CeOBiS₂ (P4/nmm) | HSE06 hybrid DFT | magnetic moment per formula unit: 0.89 μB
double perovskite Sr₂InReO₆ | r2SCAN meta-GGA | magnetic moment per formula unit: 2.0 μB
vanadyl arsenate (C2/m) | r2SCAN+rVV10 | magnetic moment per formula unit: 0.00 μB
BaSrB₄C₄ (I422) | r2SCAN meta-GGA | magnetic moment per formula unit: 0.00 μB
MnFeIn₂O₆ (Ibca) | r2SCAN+U (remark: the magnetic order is undecided) | magnetic moment per formula unit: 0.00 μB
Sr₁₆Ru₁₅O₄₈ (P1̄) | r2SCAN meta-GGA (remark: the magnetic order is undecided) | magnetic moment per formula unit: 30.00 μB
Cs₃NpSe₄ (Cmmm) | r2SCAN+rVV10 | magnetic moment per formula unit: 0.00 μB
Li₂CdTiO₄ (Pmn2₁) | HSE06 hybrid DFT | magnetic moment per formula unit: 0.00 μB
moncheite (platinum ditelluride) | optB88-vdW | magnetic moment per formula unit: 0.00 μB
Ag₂TiSnO₆ (C2) | r2SCAN+rVV10 | magnetic moment per formula unit: 0.00 μB
SrLaCo2O5 (P4/mmm) | HSE03 (remark: another spin order may be lower) | magnetic moment per formula unit: 6.80 μB
Y₂ScIrCl₃ (P2₁/m) | DFT (PBEsol) | magnetic moment per formula unit: 0.00 μB
Ca3YNi8 (R3m) | r2SCAN meta-GGA | magnetic moment per formula unit: 1.38 μB
MgCdMn₄Te₆ (P3m1) | MS0 (remark: not the ground state) | magnetic moment per formula unit: 20.00 μB
V₂Cu₃Ni₃ (Pmmm) | r2SCAN meta-GGA (remark: another spin order may be lower) | magnetic moment per formula unit: 5.11 μB
Ba₂LaAlO₅ (Fmmm) | r2SCAN+rVV10 | magnetic moment per formula unit: 0.00 μB